Simulation summary

formula & space group & system & functional & result \\
\hline
tetragonal Mn5GeB2 & I4/mcm, no. 140 & double counting: fixed, bands: pbesol, kelvin: 600 & PBEsol+DMFT at 600 K with a fixed double counting & magnetic ions' share of the states at the poorer edge of the gap by DMFT, taken as 0 if there is no gap or a wide band sets it 0.00 %; mean lasting moment of the Mn atoms by DMFT 1.61 μB \\
tetragonal VPd5Se & P4/mmm, no. 123 & double counting: fixed, bands: r2scan, kelvin: 600 & r2SCAN+DMFT at 600 K with a fixed double counting & magnetic ions' share of the states at the poorer edge of the gap by DMFT, taken as 0 if there is no gap or a wide band sets it 0.00 % \\
triclinic Fe8B15C & P1, no. 1 & double counting: fixed, bands: pbesol, kelvin: 600 & PBEsol+DMFT at 600 K with a fixed double counting & magnetic ions' share of the states at the poorer edge of the gap by DMFT, taken as 0 if there is no gap or a wide band sets it 0.00 % \\
orthorhombic KBaNbMoO6 & Fddd, no. 70 & double counting: following, bands: pbesol, kelvin: 600 & PBEsol+DMFT at 600 K & magnetic ions' share of the states at the poorer edge of the gap by DMFT, taken as 0 if there is no gap or a wide band sets it 0.00 % \\
tetragonal NbV3Cr4Al4 & P4mm, no. 99 & - & r2SCAN+DMFT at 600 K with a fixed double counting & magnetic ions' share of the states at the poorer edge of the gap by DMFT, taken as 0 if there is no gap or a wide band sets it 0.00 % \\
hexagonal MoRu3 & P-6m2, no. 187 & - & PBEsol+DMFT at 600 K with a fixed double counting & magnetic ions' share of the states at the poorer edge of the gap by DMFT, taken as 0 if there is no gap or a wide band sets it 0.00 % \\
rhombohedral Sr4Tc5O15 & R-3m, no. 166 & double counting: following, bands: r2scan, kelvin: 600 & r2SCAN+DMFT at 600 K & magnetic ions' share of the states at the poorer edge of the gap by DMFT, taken as 0 if there is no gap or a wide band sets it 0.00 % \\
Ti3CrAl2N2 & P63/mmc & double counting: following, bands: pbesol, kelvin: 600 & PBEsol+DMFT at 600 K & magnetic ions' share of the states at the poorer edge of the gap by DMFT, taken as 0 if there is no gap or a wide band sets it 0.00 % \\
cubic TaMn3 & Fm-3m, no. 225 & double counting: fixed, bands: pbesol, kelvin: 600 & PBEsol+DMFT at 600 K with a fixed double counting & magnetic ions' share of the states at the poorer edge of the gap by DMFT, taken as 0 if there is no gap or a wide band sets it 0.00 %; mean lasting moment of the Mn atoms by DMFT 2.14 μB \\
hexagonal Li5Ni3N3 & P-62m, no. 189 & - & r2SCAN+DMFT at 600 K & magnetic ions' share of the states at the poorer edge of the gap by DMFT, taken as 0 if there is no gap or a wide band sets it 0.00 % \\
rhombohedral Hf6Nb2Mn11 & R-3m, no. 166 & u: 5.7, double counting: fixed, bands: r2scan, kelvin: 600 & r2SCAN+DMFT at 600 K with U = 5.7 eV and a fixed double counting & magnetic ions' share of the states at the poorer edge of the gap by DMFT, taken as 0 if there is no gap or a wide band sets it 0.00 % \\
rhombohedral Fe3Ga2 & R-3m, no. 166 & - & r2SCAN+DMFT at 600 K with a fixed double counting & magnetic ions' share of the states at the poorer edge of the gap by DMFT, taken as 0 if there is no gap or a wide band sets it 0.00 % \\